compound & space group & theory & result \\
\hline
Pd3Cu3Ag & P6_3/m & DFT (r2SCAN) & resistivity times mean free path along worst axis 14.0 ×10⁻¹⁶ Ω m² \\
Mg2Pt4In3 & Cmce & DFT (r2SCAN) & resistivity times mean free path along worst axis 25.2 ×10⁻¹⁶ Ω m² \\
HfZr12Al3 & P4/mmm & DFT (r2SCAN) & resistivity times mean free path along worst axis 25.2 ×10⁻¹⁶ Ω m² \\
Y2Ir2Sn & C2/c & DFT (r2SCAN) & resistivity times mean free path along worst axis 29.3 ×10⁻¹⁶ Ω m² \\
MgAg2Au & P4/mmm & DFT (r2SCAN) & resistivity times mean free path along worst axis 9.99 ×10⁻¹⁶ Ω m² \\
Ca2Pt4Ge3Sb & P-4m2 & DFT (r2SCAN) & resistivity times mean free path along worst axis 79.4 ×10⁻¹⁶ Ω m² \\
PrCuSb2 & P4/nmm & DFT (r2SCAN) & resistivity times mean free path along worst axis 92.8 ×10⁻¹⁶ Ω m² \\
Fe3Ni & Immm & DFT (r2SCAN) & resistivity times mean free path along worst axis 8.98 ×10⁻¹⁶ Ω m²; spin polarisation of current 60 % \\
Ba2Sc3Sn4 & P2_1/c & DFT (r2SCAN) & resistivity times mean free path along worst axis 309 ×10⁻¹⁶ Ω m²; spin polarisation of current 48 % \\
Ba2LaF8 & Immm & DFT (r2SCAN) & resistivity times mean free path along worst axis 418 ×10⁻¹⁶ Ω m²; spin polarisation of current -100 % \\
SrY4S6 & Cmcm & DFT (r2SCAN) & resistivity times mean free path along worst axis 375 ×10⁻¹⁶ Ω m² \\
Ca2YCu2 & P4/mbm & DFT (r2SCAN) & resistivity times mean free path along worst axis 31.4 ×10⁻¹⁶ Ω m² \\